Calculated properties

According to DFT (PBEsol), CuHfPd2 (P4/mmm, No. 123) has a unit cell volume (4 atoms) of 60.73 Å³.
According to DFT-LDA, InNi2Pt3 (P4/mmm, No. 123) (remark: doubtful: the cells may be in different spin or electronic states, so their differences needn't come from the stated change) has a unit cell volume of 83.46 Å³, a number of atoms in the cell of 6 and a volume per atom of 13.91 Å³.
According to PET-MAD-S 1.6 (machine-learned potential), Be2P2Ra (I4/mmm, No. 139) has a unit cell volume (10 atoms) of 192.1 Å³.
According to r2SCAN meta-GGA, C2ScTa (R-3m, No. 166) has a unit cell volume (hexagonal axes) of 140.4 Å³ and a number of formula units Z of 3.
According to r2SCAN meta-GGA, NiGe (nickel germanide) (Pm-3m, No. 221) has a unit cell volume (2 atoms) of 25.37 Å³.
At the PBE0 level, Ba7C6N20O15Si12Sr2 (P1, No. 1) shows a unit cell volume of 946.7 Å³ and a number of formula units Z of 1.
According to DFT (PBEsol), Al7P2Bi3Sb2 (Cm) has a unit cell volume (Z = 2) of 766.2 Å³.
At the SevenNet-l3i5 (machine-learned potential) level, AlGa5P6 (P3m1, No. 156) shows a unit cell volume (Z = 1) of 250.6 Å³.
At the MS-B86bl level, PbTa8 (I4/mmm, No. 139) shows a unit cell volume (18 atoms) of 332.4 Å³ and a volume per atom of 18.47 Å³.
According to r2SCAN meta-GGA, N3OTi8 (Immm, No. 71) has a unit cell volume (24 atoms) of 294.0 Å³.
According to DFT (PBEsol), Ga6AlAs6Sb (R3m) has a unit cell volume (hexagonal axes) of 990.0 Å³ and a number of formula units Z of 3.
According to DFT (PBEsol), TiTaWCo9 (P4mm) has a unit cell volume (Z = 1) of 134.6 Å³.
At the DFT (PBEsol) level, CoCu10Ni5 (Cmmm, No. 65) shows a unit cell volume of 350.4 Å³ and a number of formula units Z of 2.
According to r²SCAN+D4, SCl6 (sulfur hexachloride) (I-4, No. 82) has a unit cell volume of 1628 Å³ and a number of formula units Z of 8.
According to MACE-MPA-0 (machine-learned potential), BaLa3As3S (P-6m2) has a unit cell volume (Z = 1) of 275.8 Å³.
At the rev-vdW-DF2 level, GaMg4Zn (P4/mmm, No. 123) shows a unit cell volume (Z = 1) of 119.1 Å³.
At the DFT-LDA level, Na2SbScTe4 (P2/m, No. 10) shows a unit cell volume (Z = 1) of 226.5 Å³.
At the PET-OMat-S (machine-learned potential) level, CGaMn2 MAX phase shows a unit cell volume of 89.24 Å³ and a number of atoms in the cell of 8.
At the HSE06 hybrid DFT level, PtTi2 (C2/m, No. 12) shows a unit cell volume of 94.48 Å³, a number of formula units Z of 2 and a volume per atom of 15.75 Å³.
At the r2SCAN meta-GGA level, H4Na3Rh (I4/mmm, No. 139) shows a unit cell volume (16 atoms) of 190.6 Å³.
According to r2SCAN meta-GGA, Br2Cl4Cs2S (I4/mmm, No. 139) has a unit cell volume of 574.2 Å³ and a number of atoms in the cell of 18.
According to r2SCAN meta-GGA, Gd2Si2O7 (P-1) has a unit cell volume (Z = 4) of 542.5 Å³.
According to HSE12s, NiSiTa (F-43m, No. 216) has a unit cell volume of 176.4 Å³ and a number of formula units Z of 4.
According to GFN1-xTB (tight binding), As2B5N3 (Imm2, No. 44) has a unit cell volume of 171.8 Å³ and a number of atoms in the cell of 20.